Simulation summary

We ran phonons at Γ and the response to a field (r²SCAN+rVV10) on AuSi2P3 [Cc] (temperature: 600, bands: hse06, carriers: electrons, doping: 19) and found that its static dielectric constant ε_s (AMSET input) is 17.3 and its ħω_po is 48 meV. We ran phonons at Γ and the response to a field (r²SCAN) on Cu2SiSe2S [Cmc2_1] and found that its static dielectric constant ε_s (AMSET input) is 11.0 and its ħω_po is 38 meV. We ran phonons at Γ and the response to a field (r²SCAN) on PtSnSe [P2_13] and found that its static dielectric constant ε_s (AMSET input) is 29.0 and its ħω_po is 21 meV. When TlSnSe3 [P-1] is calculated with phonons at Γ and the response to a field (r²SCAN+rVV10), the static dielectric constant ε_s (AMSET input) is 21.0 and the ħω_po is 12 meV. When CoScTe [F-43m] is calculated with phonons at Γ and the response to a field (r²SCAN), the static dielectric constant ε_s (AMSET input) is 24.3 and the ħω_po is 33 meV. We ran phonons at Γ and the response to a field (r²SCAN) on CuAu2VTe4 [P-42m] (temperature: 600, bands: hse06, carriers: holes, doping: 19) and found that its static dielectric constant ε_s (AMSET input) is 12.4 and its ħω_po is 10 meV. We ran phonons at Γ and the response to a field (r²SCAN) on In2S3 [Fddd] (temperature: 300, bands: hse06, carriers: electrons, doping: 19) and found that its static dielectric constant ε_s (AMSET input) is 24.6 and its ħω_po is 30 meV. When YSc2N3 [P-3m1] is calculated with phonons at Γ and the response to a field (r²SCAN), the static dielectric constant ε_s (AMSET input) is 59.2 and the ħω_po is 76 meV. We ran phonons at Γ and the response to a field (r²SCAN+rVV10) on Mg4ZnSe5 [Cmc2_1] (temperature: 900, bands: hse06, carriers: holes, doping: 19) and found that its static dielectric constant ε_s (AMSET input) is 7.1 and its ħω_po is 39 meV. We ran phonons at Γ and the response to a field (r²SCAN) on CuPt-ordered Ga2AsP [R3m] and found that its static dielectric constant ε_s (AMSET input) is 12.3 and its ħω_po is 42 meV. We ran phonons at Γ and the response to a field (r²SCAN) on Ca3Cu2Zn2P4 [P-3m1] (temperature: 300, bands: hse06, carriers: electrons, doping: 19) and found that its static dielectric constant ε_s (AMSET input) is 18.0 and its ħω_po is 37 meV. When CdTe2 [Pa-3] (temperature: 600, bands: hse06, carriers: holes, doping: 19) is calculated with phonons at Γ and the response to a field (r²SCAN+rVV10), the static dielectric constant ε_s (AMSET input) is 21.0 and the ħω_po is 14 meV. We ran phonons at Γ and the response to a field (r²SCAN+rVV10) on InGeAsSe [R3m] (temperature: 300, bands: hse06, carriers: electrons, doping: 19) and found that its static dielectric constant ε_s (AMSET input) is 11.2 and its ħω_po is 25 meV.